DFT results

crystal	space group	method	energy above the hull (EAH) [meV/atom]	cohesion energy [eV atom⁻¹]	electronic density of states at the Fermi level N(EF) [per eV per atom]	unrenormalised electronic heat capacity coefficient [mJ/(mol K²)]	D_calc [g/cm^3]	SOC-corrected formation energy [eV atom⁻¹]
Hf₄Fe₂Al₅	No. 10	DFT-r2SCAN	159	5.09	0.50	13.0	8.27	-0.294
SrSn₃	No. 99	DFT-r2SCAN	53	3.29	0.25	2.36	6.13	-0.400